InGaCrF₆ (C2) by r²SCAN+U and HSE06 -> elastic tensor component C11 63.7 GPa, elastic tensor component C12 38.5 GPa, elastic tensor component C13 21.3 GPa, elastic tensor component C22 68.2 GPa, elastic tensor component C23 21.1 GPa, elastic tensor component C33 32.8 GPa
InGa₇O₁₂ (P1̄) by r²SCAN -> elastic tensor component C44 102 GPa, elastic tensor component C55 94.3 GPa, elastic tensor component C66 66.2 GPa, elastic tensor component C14 -7.7 GPa, elastic tensor component C15 22.9 GPa, elastic tensor component C16 -24.7 GPa
Ti₆FeIr (I4/mmm) by r²SCAN -> elastic tensor component C11 182 GPa, elastic tensor component C12 98.0 GPa, elastic tensor component C13 109 GPa, elastic tensor component C33 182 GPa, elastic tensor component C44 75.9 GPa, elastic tensor component C66 79.0 GPa
ZnBe₂S₃ (Fdd2) by r²SCAN -> elastic tensor component C44 71.3 GPa, elastic tensor component C55 71.0 GPa, elastic tensor component C66 38.5 GPa
Sc₄SbTe₃ (I4/mmm) by r²SCAN+rVV10 -> elastic tensor component C11 172 GPa, elastic tensor component C12 21.3 GPa, elastic tensor component C13 21.4 GPa, elastic tensor component C33 158 GPa, elastic tensor component C44 22.7 GPa, elastic tensor component C66 22.4 GPa
Ca₂BiRhO₆ (P2₁/c) by r²SCAN -> elastic tensor component C11 216 GPa, elastic tensor component C12 130 GPa, elastic tensor component C13 87.4 GPa, elastic tensor component C22 261 GPa, elastic tensor component C23 91.9 GPa, elastic tensor component C33 246 GPa
Ti₄ZnGa₅ (P4/m) by r²SCAN -> elastic tensor component C11 208 GPa, elastic tensor component C12 65.9 GPa, elastic tensor component C13 82.6 GPa, elastic tensor component C33 190 GPa, elastic tensor component C44 107 GPa, elastic tensor component C66 69.4 GPa
Fe₅(TeO₃)₆Cl₂ (P1) by r²SCAN+U+rVV10 -> elastic tensor component C45 6.7 GPa, elastic tensor component C46 2.0 GPa, elastic tensor component C56 -7.1 GPa
Ba2Ga (I4/mmm) by r²SCAN+rVV10 -> elastic tensor component C11 38.4 GPa, elastic tensor component C12 13.3 GPa, elastic tensor component C13 8.3 GPa, elastic tensor component C33 16.6 GPa, elastic tensor component C44 6.7 GPa, elastic tensor component C66 18.0 GPa
Mg₂FeO₄ (Cmmm) by r²SCAN+U -> elastic tensor component C11 216 GPa, elastic tensor component C12 83.0 GPa, elastic tensor component C13 44.9 GPa, elastic tensor component C22 275 GPa, elastic tensor component C23 68.4 GPa, elastic tensor component C33 354 GPa
C₂H₅N₄O₃PZn (C2/c) by r²SCAN+rVV10 -> elastic tensor component C44 9.0 GPa, elastic tensor component C55 11.5 GPa, elastic tensor component C66 3.5 GPa, elastic tensor component C15 -5.2 GPa, elastic tensor component C25 -15.1 GPa, elastic tensor component C35 -10.2 GPa
LiScPdSn (F-43m) by r²SCAN -> elastic tensor component C11 140 GPa, elastic tensor component C12 79.5 GPa, elastic tensor component C44 83.7 GPa
Tl₃YBi₂S₆ (C2/m) by r²SCAN+rVV10 -> elastic tensor component C46 14.8 GPa
BaSrSn₄ (P2/m) by r²SCAN -> elastic tensor component C44 25.1 GPa, elastic tensor component C55 28.7 GPa, elastic tensor component C66 28.7 GPa, elastic tensor component C15 -0.2 GPa, elastic tensor component C25 14.7 GPa, elastic tensor component C35 -14.5 GPa
Y4AuTe2Se (P2/m) by r²SCAN+rVV10 -> elastic tensor component C46 20.7 GPa
Hf₂ZnGa (Amm2) by r²SCAN -> elastic tensor component C44 83.0 GPa, elastic tensor component C55 84.9 GPa, elastic tensor component C66 130 GPa
Ta₂NbGe₆ (C222) by r²SCAN -> elastic tensor component C11 295 GPa, elastic tensor component C12 73.2 GPa, elastic tensor component C13 78.1 GPa, elastic tensor component C22 298 GPa, elastic tensor component C23 78.3 GPa, elastic tensor component C33 412 GPa
Ca₂MnRh₂ (Immm) by r²SCAN -> elastic tensor component C44 24.6 GPa, elastic tensor component C55 33.1 GPa, elastic tensor component C66 39.7 GPa
CrRuP (Pnma) by r²SCAN -> elastic tensor component C44 113 GPa, elastic tensor component C55 127 GPa, elastic tensor component C66 103 GPa
Ti₄O₃N (Pm3̄m) by r²SCAN -> elastic tensor component C11 532 GPa, elastic tensor component C12 79.7 GPa, elastic tensor component C44 64.8 GPa
LaIrF₆ (Fm3̄m) by r²SCAN -> elastic tensor component C11 212 GPa, elastic tensor component C12 21.0 GPa, elastic tensor component C44 6.9 GPa
NaI3O8 (P-4) by r²SCAN -> elastic tensor component C16 -0.8 GPa
Sr₃Au₁₁ (Immm) by r²SCAN -> elastic tensor component C11 128 GPa, elastic tensor component C12 81.8 GPa, elastic tensor component C13 67.3 GPa, elastic tensor component C22 106 GPa, elastic tensor component C23 74.0 GPa, elastic tensor component C33 102 GPa
CoNi (R3̄m) by r²SCAN -> elastic tensor component C11 403 GPa, elastic tensor component C12 156 GPa, elastic tensor component C13 113 GPa, elastic tensor component C33 430 GPa, elastic tensor component C44 91.0 GPa, elastic tensor component C14 42.8 GPa
MgCd₄S₅ (I4̄) by r²SCAN+rVV10 -> elastic tensor component C11 80.4 GPa, elastic tensor component C12 50.5 GPa, elastic tensor component C13 56.5 GPa, elastic tensor component C33 74.5 GPa, elastic tensor component C44 25.8 GPa, elastic tensor component C66 19.7 GPa
CuSbS (Pnma) by r²SCAN -> elastic tensor component C44 31.8 GPa, elastic tensor component C55 38.7 GPa, elastic tensor component C66 14.9 GPa
TlLuS₂ (R3̄m) by r²SCAN -> elastic tensor component C11 98.9 GPa, elastic tensor component C12 26.3 GPa, elastic tensor component C13 31.3 GPa, elastic tensor component C33 96.2 GPa, elastic tensor component C44 28.7 GPa, elastic tensor component C14 10.2 GPa
orthorhombic LiInSe₂ by r²SCAN+rVV10 -> elastic tensor component C11 58.2 GPa, elastic tensor component C12 28.2 GPa, elastic tensor component C13 22.6 GPa, elastic tensor component C22 50.3 GPa, elastic tensor component C23 21.7 GPa, elastic tensor component C33 65.1 GPa
Sn3AsTeS (P21/m) by r²SCAN+rVV10 -> elastic tensor component C44 16.3 GPa, elastic tensor component C55 4.1 GPa, elastic tensor component C66 21.0 GPa, elastic tensor component C15 -0.5 GPa, elastic tensor component C25 0.5 GPa, elastic tensor component C35 3.1 GPa
La2Co4Ge3Sb (P4mm) by r²SCAN -> elastic tensor component C11 193 GPa, elastic tensor component C12 51.3 GPa, elastic tensor component C13 70.9 GPa, elastic tensor component C33 143 GPa, elastic tensor component C44 71.5 GPa, elastic tensor component C66 64.6 GPa
CaAu8In2 (C2/m) by r²SCAN -> elastic tensor component C46 -3.1 GPa
Sr2CaMg9 (R-3m) by r²SCAN -> elastic tensor component C11 52.6 GPa, elastic tensor component C12 19.7 GPa, elastic tensor component C13 15.9 GPa, elastic tensor component C33 61.3 GPa, elastic tensor component C44 17.8 GPa, elastic tensor component C14 1.7 GPa